Simulation summary

[DFT (r2SCAN)] Ni3SnSi [P-6m2]: volume of the unit cell (Z = 1) = 66.50 Å³, volume per atom = 13.30 Å³
[CHGNet 0.3.0+D3(BJ) (machine-learned potential)] C4H12Ge [Pnma]: unit-cell volume (68 atoms) = 554.4 Å³, volume per atom = 8.153 Å³
[vdW-DF3-opt2] scandium cobalt phosphide Sc2CoP [Amm2]: unit cell volume = 129.1 Å³, number of atoms in the cell = 8
[r2SCAN+rVV10] C6H18F2N2Pd [C2/m]: unit-cell volume (Z = 2) = 434.9 Å³